- LuYSi2O7 (space group C2): MACE-MPA-0 (machine-learned potential) unit cell volume (Z = 2) 287.4 Å³
- Ni9NbSc2 (space group P4/mmm): r2SCAN unit cell volume 146.9 Å³, number of formula units Z 1, volume per atom 12.24 Å³
- NpCrRb2S4 (space group P2/m): r2SCAN+rVV10 unit cell volume (Z = 1) 200.0 Å³
- MnTiF6 (space group P-1): MACE-MPA-0 (machine-learned potential) unit cell volume 129.9 Å³, number of formula units Z 1
- PdYB4 (space group Cmmm): PBE unit cell volume 253.4 Å³, number of formula units Z 4
- Fe2NbCa3S9 (space group P-3m1): PET-OMat-S (machine-learned potential) unit cell volume (Z = 1) 309.5 Å³, volume per atom 20.63 Å³
- anosovite-type tantalum(V) nitride: PBEsol unit cell volume 405.7 Å³, number of formula units Z 4
- tetragonal SrC2 (space group I4/mmm): r2SCAN unit cell volume (6 atoms) 114.8 Å³